Calculated properties

Fe3CoPt4 (space group Pmma, orthorhombic) | DFT (r2SCAN) | E_hull 23 meV/atom | cohesive energy (E_coh) 5.47 eV/atom | total density of states (TDOS) at EF 0.62 per eV per atom | bare Sommerfeld coefficient 11.60 mJ/(mol K²) | ρ_calc 15.17 g/cm^3 | DFT+SOC formation energy -0.281 eV/atom
Ba2Ga5Al3 (space group P-4m2, tetragonal) | DFT (r2SCAN) | E_hull 34 meV/atom | cohesive energy (E_coh) 3.33 eV/atom | total density of states (TDOS) at EF 0.23 per eV per atom | bare Sommerfeld coefficient 5.4 mJ/(mol K²) | ρ_calc 5.13 g/cm^3
SrLaMnO4 (space group Cmcm, orthorhombic) | r2SCAN+U | E_hull 9 meV/atom | total density of states (TDOS) at EF 0.14 per eV per atom | bare Sommerfeld coefficient 2.31 mJ/(mol K²) | ρ_calc 6.07 g/cm^3
La2PdCu3Zn4 (space group P-4m2, tetragonal) | DFT (r2SCAN) | E_hull 67 meV/atom | cohesive energy (E_coh) 3.29 eV/atom | total density of states (TDOS) at EF 0.63 per eV per atom | bare Sommerfeld coefficient 14.9 mJ/(mol K²) | ρ_calc 7.53 g/cm^3
Na2LaIrO6 (space group P21/c) | DFT (r2SCAN) | E_hull 85 meV/atom | cohesive energy (E_coh) 4.79 eV/atom | total density of states (TDOS) at EF 0.34 per eV per atom | bare Sommerfeld coefficient 8.1 mJ/(mol K²) | ρ_calc 5.84 g/cm^3 | DFT+SOC formation energy -1.776 eV/atom
Mg2Ag4Zn (space group Cmmm) | DFT (r2SCAN) | E_hull 97 meV/atom | cohesive energy (E_coh) 2.39 eV/atom | total density of states (TDOS) at EF 0.30 per eV per atom | bare Sommerfeld coefficient 5.04 mJ/(mol K²) | ρ_calc 7.00 g/cm^3
Rh4AgGa5 (space group P4/mmm, tetragonal) | DFT (r2SCAN) | E_hull 76 meV/atom | cohesive energy (E_coh) 4.42 eV/atom | total density of states (TDOS) at EF 0.33 per eV per atom | bare Sommerfeld coefficient 7.9 mJ/(mol K²) | ρ_calc 10.14 g/cm^3
Ti2TaV2B6 (space group Cmmm, orthorhombic) | DFT (r2SCAN) | E_hull 57 meV/atom | cohesive energy (E_coh) 6.72 eV/atom | total density of states (TDOS) at EF 0.23 per eV per atom | bare Sommerfeld coefficient 6.1 mJ/(mol K²) | ρ_calc 7.01 g/cm^3 | DFT+SOC formation energy -0.917 eV/atom
Ti2PTe2 (space group R-3m) | r2SCAN+rVV10 | E_hull 0.0 meV/atom | cohesive energy (E_coh) 4.72 eV/atom | total density of states (TDOS) at EF 0.40 per eV per atom | bare Sommerfeld coefficient 4.70 mJ/(mol K²) | ρ_calc 5.73 g/cm^3 | DFT+SOC formation energy -1.041 eV/atom
RbAmS2 (space group P63/mmc) | r2SCAN+rVV10 | E_hull 0.0 meV/atom | cohesive energy (E_coh) 4.28 eV/atom | total density of states (TDOS) at EF 0.59 per eV per atom | bare Sommerfeld coefficient 5.56 mJ/(mol K²) | ρ_calc 5.77 g/cm^3 | DFT+SOC formation energy -1.918 eV/atom
RuPt2 (space group Immm, orthorhombic) | DFT (r2SCAN) | E_hull 46 meV/atom | cohesive energy (E_coh) 5.86 eV/atom | total density of states (TDOS) at EF 1.24 per eV per atom | bare Sommerfeld coefficient 8.76 mJ/(mol K²) | ρ_calc 18.41 g/cm^3 | DFT+SOC formation energy 0.022 eV/atom
SrCu5P3 (space group Cmcm, orthorhombic) | DFT (r2SCAN) | E_hull 0.0 meV/atom | cohesive energy (E_coh) 3.91 eV/atom | total density of states (TDOS) at EF 0.35 per eV per atom | bare Sommerfeld coefficient 7.29 mJ/(mol K²) | ρ_calc 6.10 g/cm^3
SrPt2Sn2 (space group P4/nmm, tetragonal) | DFT (r2SCAN) | E_hull 11 meV/atom | cohesive energy (E_coh) 4.79 eV/atom | total density of states (TDOS) at EF 0.41 per eV per atom | bare Sommerfeld coefficient 4.90 mJ/(mol K²) | ρ_calc 10.25 g/cm^3 | DFT+SOC formation energy -0.820 eV/atom
ScHf2P2 (space group P4/mbm, tetragonal) | DFT (r2SCAN) | E_hull 107 meV/atom | cohesive energy (E_coh) 5.93 eV/atom | total density of states (TDOS) at EF 0.39 per eV per atom | bare Sommerfeld coefficient 4.60 mJ/(mol K²) | ρ_calc 8.88 g/cm^3 | DFT+SOC formation energy -1.228 eV/atom
Sr4RhAg2 (space group C2/m) | DFT (r2SCAN) | E_hull 46 meV/atom | cohesive energy (E_coh) 2.83 eV/atom | total density of states (TDOS) at EF 0.56 per eV per atom | bare Sommerfeld coefficient 9.24 mJ/(mol K²) | ρ_calc 4.71 g/cm^3
La3Ge2Si4 (space group C2/m, monoclinic) | DFT (r2SCAN) | E_hull 58 meV/atom | cohesive energy (E_coh) 4.92 eV/atom | total density of states (TDOS) at EF 0.55 per eV per atom | bare Sommerfeld coefficient 11.52 mJ/(mol K²) | ρ_calc 5.51 g/cm^3
La3Mg4Zn4 (space group Immm) | DFT (r2SCAN) | E_hull 55 meV/atom | cohesive energy (E_coh) 2.47 eV/atom | total density of states (TDOS) at EF 0.88 per eV per atom | bare Sommerfeld coefficient 22.8 mJ/(mol K²) | ρ_calc 4.86 g/cm^3
CoNi6Pt (space group P-6m2, hexagonal) | DFT (r2SCAN) | E_hull 63 meV/atom | cohesive energy (E_coh) 4.78 eV/atom | total density of states (TDOS) at EF 1.49 per eV per atom | bare Sommerfeld coefficient 28.16 mJ/(mol K²) | ρ_calc 11.16 g/cm^3 | DFT+SOC formation energy 0.009 eV/atom
Ba6IrO (space group P-31m, trigonal) | r2SCAN+rVV10 | E_hull 102 meV/atom | cohesive energy (E_coh) 3.71 eV/atom | total density of states (TDOS) at EF 0.78 per eV per atom | bare Sommerfeld coefficient 14.72 mJ/(mol K²) | ρ_calc 4.54 g/cm^3 | DFT+SOC formation energy -0.714 eV/atom
YScAu4 (space group P4/mmm) | DFT (r2SCAN) | E_hull 16 meV/atom | cohesive energy (E_coh) 4.52 eV/atom | total density of states (TDOS) at EF 0.35 per eV per atom | bare Sommerfeld coefficient 4.92 mJ/(mol K²) | ρ_calc 13.02 g/cm^3 | DFT+SOC formation energy -0.894 eV/atom
Sc3Cu4Ge4 (space group Immm, orthorhombic) | DFT (r2SCAN) | E_hull 0.0 meV/atom | cohesive energy (E_coh) 4.54 eV/atom | total density of states (TDOS) at EF 0.20 per eV per atom | bare Sommerfeld coefficient 5.1 mJ/(mol K²) | ρ_calc 6.52 g/cm^3
W2MoMn5B2 (space group P4/mbm, tetragonal) | DFT (r2SCAN) | E_hull 171 meV/atom | cohesive energy (E_coh) 5.07 eV/atom | total density of states (TDOS) at EF 0.58 per eV per atom | bare Sommerfeld coefficient 13.6 mJ/(mol K²) | ρ_calc 10.99 g/cm^3 | DFT+SOC formation energy -0.055 eV/atom
Li6Sr3Pb5 (space group Immm, orthorhombic) | DFT (r2SCAN) | E_hull 26 meV/atom | cohesive energy (E_coh) 2.58 eV/atom | total density of states (TDOS) at EF 0.32 per eV per atom | bare Sommerfeld coefficient 10.6 mJ/(mol K²) | ρ_calc 6.12 g/cm^3 | DFT+SOC formation energy -0.543 eV/atom
BaCrSe2 (space group P4/nmm, tetragonal) | r2SCAN+rVV10 | E_hull 35 meV/atom | cohesive energy (E_coh) 4.37 eV/atom | total density of states (TDOS) at EF 0.06 per eV per atom | bare Sommerfeld coefficient 0.56 mJ/(mol K²) | ρ_calc 5.30 g/cm^3
Ca2MgPd2 (space group C2/c) | DFT (r2SCAN) | E_hull 9 meV/atom | cohesive energy (E_coh) 3.46 eV/atom | total density of states (TDOS) at EF 0.43 per eV per atom | bare Sommerfeld coefficient 5.10 mJ/(mol K²) | ρ_calc 4.62 g/cm^3
Y4Ni3Au (space group Pmm2, orthorhombic) | DFT (r2SCAN) | E_hull 19 meV/atom | cohesive energy (E_coh) 4.73 eV/atom | total density of states (TDOS) at EF 0.68 per eV per atom | bare Sommerfeld coefficient 12.88 mJ/(mol K²) | ρ_calc 7.19 g/cm^3 | DFT+SOC formation energy -0.513 eV/atom
CsMnHfS3 (space group Cmcm, orthorhombic) | DFT (r2SCAN) | E_hull 42 meV/atom | cohesive energy (E_coh) 4.72 eV/atom | total density of states (TDOS) at EF 0.21 per eV per atom | bare Sommerfeld coefficient 2.94 mJ/(mol K²) | ρ_calc 5.19 g/cm^3 | DFT+SOC formation energy -1.530 eV/atom
Zr3FeIr2ZnAl2 (space group Amm2) | DFT (r2SCAN) | E_hull 119 meV/atom | cohesive energy (E_coh) 5.63 eV/atom | total density of states (TDOS) at EF 0.65 per eV per atom | bare Sommerfeld coefficient 13.86 mJ/(mol K²) | ρ_calc 9.13 g/cm^3 | DFT+SOC formation energy -0.670 eV/atom
Ca6Sb3O2 (space group I4/mmm, tetragonal) | r2SCAN+rVV10 | E_hull 85 meV/atom | cohesive energy (E_coh) 4.40 eV/atom | total density of states (TDOS) at EF 0.43 per eV per atom | bare Sommerfeld coefficient 11.1 mJ/(mol K²) | ρ_calc 3.86 g/cm^3 | DFT+SOC formation energy -1.913 eV/atom
PuCuAsF (space group P4/nmm, tetragonal) | DFT (r2SCAN) | E_hull 0.0 meV/atom | cohesive energy (E_coh) 4.62 eV/atom | total density of states (TDOS) at EF 0.10 per eV per atom | bare Sommerfeld coefficient 0.92 mJ/(mol K²) | ρ_calc 10.09 g/cm^3 | DFT+SOC formation energy -1.872 eV/atom
Na2NiIO6 (space group C2/m, monoclinic) | DFT (r2SCAN) | E_hull 141 meV/atom | cohesive energy (E_coh) 3.47 eV/atom | total density of states (TDOS) at EF 0.48 per eV per atom | bare Sommerfeld coefficient 11.3 mJ/(mol K²) | ρ_calc 4.98 g/cm^3 | DFT+SOC formation energy -0.946 eV/atom
Ba2Au6Sn3 (space group P-62m, hexagonal) | DFT (r2SCAN) | E_hull 55 meV/atom | cohesive energy (E_coh) 3.64 eV/atom | total density of states (TDOS) at EF 0.43 per eV per atom | bare Sommerfeld coefficient 11.1 mJ/(mol K²) | ρ_calc 10.32 g/cm^3 | DFT+SOC formation energy -0.509 eV/atom